Computed values

Calculations on Ag (Im-3m) with PBE+D3(BJ) yield a mean density of states in a window of roughly ±0.2 eV centred on E_F of 0.280 states/eV per atom, a Fermi-surface average of v_F of 13.78 10⁵ m/s and a total energy with respect to the face-centered cubic phase of 35.63 meV per atom.
Calculations on Nb1 Ru1 Si1 (F-43m) with MACE-MPA-0 (machine-learned potential) yield a bulk modulus B of 242 GPa.
With DFT-PBEsol, we obtain for MgGeN2 (R3m) (remark: doubtful: the gap is so narrow that the bands may be inverted) a reciprocal of the direction-averaged inverse hole effective mass of 0.285 mₑ.
Calculations on MnRuAs (P-62m) with PBEsol+DMFT at 600 K with a fixed double counting yield a magnetic-ion contribution to the states at the poorer edge of the DMFT gap (0 if there is no gap or a wide band sets it) of 0.0 % and a site-averaged persistent magnetic moment μ_Mn in DMFT of 3.6 Bohr magnetons.